GaNa5O4 (#61) by DFT (r2SCAN) => energy of formation -1.70 eV per atom
GaInMnO4 (#74) by r2SCAN+U => hole mass (along b) 1.1 m_e, hole mass (along a) 1.5 m_e
SnPdRhLaSb (#129) by DFT (r2SCAN) => mean Bader basin volume (La) 22.9 Å³, mean Bader basin volume (Rh) 22.6 Å³, mean Bader basin volume (Pd) 20.6 Å³, mean Bader basin volume (Sn) 21.1 Å³, mean Bader basin volume (Sb) 24.1 Å³
Zn/CdZnTe2(001) by r2SCAN with HSE06 band edges (remark: this method failed a lab check: a barrier's change between two contacts on one III–V crystal; this method failed a lab check: a barrier's change between two nitrides or other such compounds on Si or Ge) => electron barrier 0.408 eV, hole barrier 1.07 eV
ZnPtZr2 (#38) by DFT (r2SCAN) => elastic constant (C44) 21.1 GPa, elastic constant (C55) 79.3 GPa, elastic constant (C66) 89.6 GPa
Rb2GeOSeS (C2/m) by r2SCAN+rVV10 shifted to the HSE06 gap => refractive index at long wavelengths 1.86, electronic permittivity 3.46, refractive index at 589 nm 1.91, birefringence at long wavelengths 0.240, birefringence at 589 nm 0.279, Abbe number 22
HgGe2S4 (#87) by r2SCAN+rVV10 => electrons per atom (filled shells, Hg 5d) 10, band centre from the valence band top (filled shells, Hg 5d) -4.49 eV, electrons per atom (filled shells, Ge 4s) 1.2, band centre from the valence band top (filled shells, Ge 4s) -10.16 eV, electrons per atom (filled shells, Ge 4p) 2.1, electrons per atom (filled shells, S 3p) 4.5
Bi2Ca6AsP (#14) by r2SCAN+rVV10 => elastic constant (C46) 0.5 GPa
ordered CdTe0.2S0.8 (#119) by HSE06 + SOC => undoped conductivity over relaxation time (a, 900 K) 0.0035 ×10¹⁸ per Ω m s, undoped conductivity over relaxation time (c, 900 K) 0.0027 ×10¹⁸ per Ω m s
Pd9Nb2Y (#139) by DFT (r2SCAN) => bulk modulus 178 GPa
GaZnAgS3 (#8) by DFT (r2SCAN) (remark: without LO-TO splitting) => top optical phonon 386 cm⁻¹
Ag2CaSiS4 (#23) by optB88-vdW => volume 21.7 Å³ per atom
Ag2ZnGa6 (C2/m) by DFT (r2SCAN) => interband ε2 (3 eV) 13, interband ε2 (5 eV) 2.4
TiGa4O8 (#12), gallium on the titanium site by r2SCAN with HSE06 band edges => zero phonon line (electron capture at charge 0) 3.04 eV, relaxation energy (electron capture at charge 0) 1.15 eV, mean phonon energy (electron capture at charge 0) 54 meV, lower bound on the Huang Rhys factor (electron capture at charge 0) 21.2, classical barrier to nonradiative capture (electron capture at charge 0) 0.77 eV, emission peak if radiative (electron capture at charge 0) 1.89 eV
CuTaGe2 (#129) by DFT (r2SCAN) => field gradient Vzz (Ta) -7.14 ×10²¹ V/m², field gradient's asymmetry (Ta) 0.00, quadrupole coupling size (Ta) 547 MHz, highest NQR line (Ta) 117 MHz, field gradient Vzz (Cu) 2.19 ×10²¹ V/m², field gradient's asymmetry (Cu) 0.00
tetragonal perovskite VZnBi2O6 by r2SCAN+U => electron mass (in the ab plane) 0.39 m_e, electron mass (along c) 0.47 m_e
BaCuBSe3 (C2/m), at 6 GPa by DFT (LDA) => computed band gap 0.47 eV
NiPtFe4 (#47) by hybrid DFT (HSE06) => density of states within about 0.2 eV of the Fermi level 0.398 states/eV per atom, spin polarisation near the Fermi level -48.56 %, largest spin moment on one atom 3.220 μB
PtNi5Co6 (#71) by DFT (r2SCAN) => log moment slope with log volume 0.51, hydrostatic bulk modulus 222 GPa
TiRb4O4 (#2) by DFT (r2SCAN) => mean electron mass 0.56 electron masses
V2TlCl6 (#12) by hybrid DFT (HSE06) => computed band gap 0.91 eV
Sn2Pb4Se5Te (#156), neutral selenium vacancy (site 5 of 5), 36-atom simulation cell by hybrid DFT (HSE06) => computed widest gap near the Fermi level 0.253 eV
BiY2Se (#166) by r2SCAN+rVV10 => bulk modulus 71 GPa
KMnS2 (C2/m) by DFT (r2SCAN) => density 2.65 g/cm³, energy above competing phases 107 meV/atom, cohesive energy 3.57 eV/atom
Zr4InGaC2 (R-3m) by PET-MAD-S 1.6 (machine-learned potential) => elastic constant C44 58.76 GPa, Poisson's ratio (Hill average) 0.239, longitudinal speed of sound in a polycrystal 5.611 km/s, transverse speed of sound in a polycrystal 3.287 km/s, elastic Debye temperature 416.1 K
Ga2Se2Te (#109), chromium replacing gallium, 1 of 16 replaced by DFT (r2SCAN) => net spin moment of the cell 3 μB, largest spin moment on one atom 3.055 μB
amorphous Al91Si9 oxide by r2SCAN+rVV10 (remark: a learned potential made the glass; this method failed its lab check; its conductivities tend to be low) => Allen-Feldman thermal conductivity (100 K) 0.561 W/(m K), Allen-Feldman thermal conductivity (150 K) 0.906 W/(m K), Allen-Feldman thermal conductivity (200 K) 1.17 W/(m K), Allen-Feldman thermal conductivity (250 K) 1.38 W/(m K), Allen-Feldman thermal conductivity (400 K) 1.71 W/(m K), Allen-Feldman thermal conductivity (500 K) 1.82 W/(m K)
B1 barium selenide by r2SCAN+rVV10 => rms displacement along one axis at 0 K (Ba) 0.040 Å, rms displacement along one axis at 0 K (Se) 0.047 Å
SnU3Cs3Se8 (#166) by r2SCAN+rVV10 => site moments (U) 2.25 μB
HfSc2Se4 (#65) by DFT (r2SCAN) => spin polarisation of the current, negative for the minority spin 0.00 %, lowest plasma frequency of any direction 3.48 eV, highest plasma frequency of any direction 4.26 eV, resistivity times mean free path 18.3 10⁻¹⁶ Ω m², resistivity times mean free path, along the best axis 15.4 10⁻¹⁶ Ω m², resistivity times mean free path, along the worst axis 22.3 10⁻¹⁶ Ω m²
Ag3Sn/3C-SiC(110) by r2SCAN with HSE06 band edges (remark: this method failed its lab check) => electron barrier 0.60 eV, hole barrier 1.62 eV
AuIrTi2 (#123) by DFT (r2SCAN) => plasma frequency 4.42 eV, rms Fermi velocity 3.70 ×10⁵ m/s, resistivity times mean free path 10.2 ×10⁻¹⁶ Ω m², lowest plasma frequency 2.97 eV, highest plasma frequency 4.99 eV, resistivity times mean free path along best axis 7.94 ×10⁻¹⁶ Ω m²